Simulation summary

SnIrS4 (space group P2/m) by r2SCAN+rVV10 -> elastic tensor component C11 167 GPa, elastic tensor component C12 58.0 GPa, elastic tensor component C13 17.7 GPa, elastic tensor component C22 148 GPa, elastic tensor component C23 27.7 GPa, elastic tensor component C33 54.7 GPa
AlGeTe3 (space group P-31m) by HSE06 with spin–orbit coupling -> Seebeck tensor component S_aa at 900 K without doping -106 μV K⁻¹, intrinsic Seebeck coefficient along the c axis at 900 K -332 μV K⁻¹
VRh (space group Cmmm), +1.5% biaxial strain in the (100) plane by r2SCAN meta-GGA -> DOS within ~0.2 eV of E_F 0.534 states/eV per atom, average Fermi velocity 3.159 10⁵ m/s, E_strain 6.736 meV per atom, mean biaxial stress (tension positive) 5.348 GPa
Ba2P2S6 (barium hexathiodiphosphate(IV)) (space group P2_1/c), (010)-oriented surface, a half layer of S termination above a half layer of S and P by r2SCAN+rVV10 -> specific surface energy 0.45 J/m²
SrVxRu1−xO3 (x = 0.5) (space group Pm-3m), random alloy by r2SCAN+U -> atomic volume 11.8 Å3/atom
Cd2TeS (space group P-4m2), at 300 K by r2SCAN+rVV10 -> cutoff frequency for 50% of the phonon heat transport 25 cm⁻¹, cutoff frequency for 90% of the phonon heat transport 65 cm⁻¹
RhNiCuAl3 (space group Amm2) by DFT (PBEsol) -> polycrystalline longitudinal sound velocity 5.913 km/s, shear sound speed (polycrystalline) 2.966 km/s, Debye temperature derived from elastic moduli 421.1 K
NbPd6Ag5 (space group Cmmm) by r2SCAN meta-GGA -> bulk resistivity times mean free path along the axis where the product is largest 24.4 ×10⁻¹⁶ Ω m²
ilmenite-type ZnGeO3 (space group R-3), Sb on Ge's site, in the growth that favours it most by r2SCAN with HSE06 band edges (remark: further charges may be stable) -> defect formation energy at mid-gap -0.41 eV
Sc2GeSe (space group R-3m) by a learned potential, harmonic, on a structure that the potential relaxed and DFT didn't -> lowest zone-center optical phonon frequency (MLIP, imaginary shown as negative) 150 cm⁻¹, MLIP highest zone-center phonon frequency without the non-analytical correction 257 cm⁻¹, MLIP-predicted frequency of the softest cell-doubling mode (negative for an unstable mode) 84 cm⁻¹, MLIP minimum phonon frequency ω_min (negative if imaginary, otherwise 0) 0 cm⁻¹, upper limit of the phonon spectrum predicted by an ML potential 288 cm⁻¹, ⟨ω_ph⟩ (ML potential) 180 cm⁻¹
MgInCl3 (space group Pnma) by r2SCAN+rVV10 -> avg. Bader charge (Mg) 1.74 e, avg. Bader charge (In) 0.81 e, avg. Bader charge (Cl) -0.85 e
Ba3InS4Cl (space group I4/mcm) by r2SCAN+rVV10 -> elastic tensor component C11 68.4 GPa, elastic tensor component C12 26.3 GPa, elastic tensor component C13 31.1 GPa, elastic tensor component C33 82.7 GPa, elastic tensor component C44 29.7 GPa, elastic tensor component C66 26.5 GPa